r2SCAN run on Ag2Sc3 in P4/mmm finished: interstitial electron count per f.u. = 0.22
r2SCAN run on Ga2Sc5Ge in I4/mcm finished: interstitial electron count per f.u. = 0.25
r2SCAN+rVV10 run on ScRb6S4 in P6_3mc finished: interstitial electron count per f.u. = 0.24
r2SCAN run on Al2Ca6N in I4/mmm finished: interstitial electron count per f.u. = 0.52
r2SCAN run on ScPrSi in I4/mmm finished: interstitial electron count per f.u. = 0.07
r2SCAN run on RuTiZr in P4/nmm finished: interstitial electron count per f.u. = 0.08
r2SCAN run on Ba5Ge2 in C2/c finished: interstitial electron count per f.u. = 0.32
r2SCAN run on Y20Si12C in P2/m finished: interstitial electron count per f.u. = 0.77
r2SCAN run on Al3MgSc12 in P4/mmm finished: interstitial electron count per f.u. = 0.84
r2SCAN run on Sc3Zr2N4 in R-3m finished: interstitial electron count per f.u. = 0.64
r2SCAN run on Mg3HfZr3 in P63/m finished: interstitial electron count per f.u. = 0.03
r2SCAN+rVV10 run on Sr8AsN4 in F-43m finished: interstitial electron count per f.u. = 0.43
r2SCAN run on Zr2Hf2Mg3 in Cmmm finished: interstitial electron count per f.u. = 0.13
r2SCAN run on Mn5Si3-type Y5Si3 finished: interstitial electron count per f.u. = 0.40
r2SCAN run on Zr8Mn in I4/mmm finished: interstitial electron count per f.u. = 0.20
r2SCAN+rVV10 run on Sr8As2N3 in C2/m finished: interstitial electron count per f.u. = 0.28
r2SCAN+rVV10 run on Bi3Sr9N2 in P-3m1 finished: interstitial electron count per f.u. = 0.81
r2SCAN run on Ga2AgSc6 in P4_2/mnm finished: interstitial electron count per f.u. = 0.24
r2SCAN+rVV10 run on Bi3Ca2Sr3 in P6_3/mcm finished: interstitial electron count per f.u. = 0.33
r2SCAN run on ZrMg7 in P-6m2 finished: interstitial electron count per f.u. = 0.62
r2SCAN run on ScNdSi in I4/mmm finished: interstitial electron count per f.u. = 0.09
r2SCAN+rVV10 run on ScYC in C2/m finished: interstitial electron count per f.u. = 0.24
r2SCAN run on Y4NiAl in F-43m finished: interstitial electron count per f.u. = 0.31
r2SCAN run on Be5Co in F-43m finished: interstitial electron count per f.u. = 4.80